DFT results

At the PBE+D3 level, Na5PH2 [No. 123] shows a unit cell volume of 175.9 Å³, a number of atoms in the cell of 8 and a volume per atom of 21.99 Å³.
At the HSE06 level, YbKO2 [No. 166] shows a unit cell volume (hexagonal axes) of 182.7 Å³ and a number of formula units Z of 3.
According to PBE, L12 FePt3 [No. 221] (remark: not the ground state) has a unit cell volume (Z = 1) of 59.71 Å³ and a volume per atom of 14.93 Å³.
According to r2SCAN+U, TiYO3 [No. 2] has a unit cell volume (10 atoms) of 126.3 Å³.
According to PBEsol, Au10MoRe [No. 44] has a unit cell volume (24 atoms) of 398.8 Å³ and a volume per atom of 16.62 Å³.
According to r2SCAN, Al3ZnPd4 [No. 166] has a unit cell volume (hexagonal axes) of 339.4 Å³, a number of formula units Z of 3 and a volume per atom of 14.14 Å³.
At the PBE+D3(BJ) level, HgCd3Te4 [No. 215] shows a unit cell volume of 273.5 Å³ and a number of formula units Z of 1.
According to PBE, SrBa3S4 [No. 221] has a unit cell volume of 258.7 Å³ and a number of formula units Z of 1.
At the PET-OMat-S (machine-learned potential) level, Ni3Nb2Ti [No. 123] shows a unit cell volume (6 atoms) of 84.17 Å³.
At the r2SCAN+rVV10 level, SiNBr [No. 29] shows a unit cell volume (12 atoms) of 225.1 Å³.
At the HSEsol level, CuCd15Ge15BiAs32 [P-4] shows a unit cell volume of 1580 Å³ and a number of atoms in the cell of 64.
At the r2SCAN level, Ag3K3P2 [No. 166] shows a unit cell volume (hexagonal axes) of 633.6 Å³ and a number of formula units Z of 3.
According to PBEsol, BaRhSi [P213] has a unit cell volume (12 atoms) of 286.4 Å³.
According to revTPSS, AgBaIrH6 [F-43m] has a unit cell volume (36 atoms) of 426.8 Å³ and a volume per atom of 11.86 Å³.
According to rev-vdW-DF2, rock salt silicon carbide has a unit cell volume (Z = 4) of 66.62 Å³.
At the r2SCAN level, tin(IV) sulfide [No. 60] shows a unit cell volume (12 atoms) of 269.4 Å³.
At the r2SCAN level, Mo4Fe2N [Fd-3m] shows a unit cell volume (Z = 16) of 1443 Å³.
According to r2SCAN, Au9MnTaHf [No. 139] has a unit cell volume (Z = 4) of 855.0 Å³.
According to r2SCAN+SOC, Cd2SeTe [No. 160] has a unit cell volume (hexagonal axes, 12 atoms) of 383.4 Å³ and a volume per atom of 31.95 Å³.
According to PET-OMat-S+D3(BJ) (machine-learned potential), LuAlBr6 [C2] has a unit cell volume (16 atoms) of 478.9 Å³.
According to r2SCAN, Hg4PbS5 [No. 139] has a unit cell volume of 444.2 Å³ and a number of formula units Z of 2.
According to r2SCAN, Mn5O4 [No. 8] has a unit cell volume (Z = 2) of 206.8 Å³.
At the SevenNet-l3i5 (machine-learned potential) level, Ti5Al2C3 [R-3m] shows a unit cell volume (hexagonal axes, 30 atoms) of 398.7 Å³.
According to r2SCAN, PbCa3Se4 [No. 13] has a unit cell volume of 433.8 Å³ and a number of formula units Z of 2.